Computed values

| compound | space group | case | method | remark | result |
|---|---|---|---|---|---|
| Cs2TlCl5 | I4mm | -0.75% uniaxial strain along [110] | DFT-PBEsol | - | hole eff. mass (directional harmonic avg.) 2.007 m0; strain energy E_s 0.102 meV/atom; applied uniaxial stress (σ > 0 for tension) -0.075 GPa |
| AuAlO2 (gold aluminum oxide) | Pna21 | on the lattice of AgAlO2 | LAK | doubtful | hole eff. mass (directional harmonic avg.) 2.238 m0 |
| As1 P5 | Cm | - | HSE06+D3(BJ) | - | hole eff. mass (directional harmonic avg.) 0.389 m0 |
| Br12 Ge1 Hf2 Sn1 | C2/m | - | MS0 | doubtful | hole eff. mass (directional harmonic avg.) 0.481 m0 |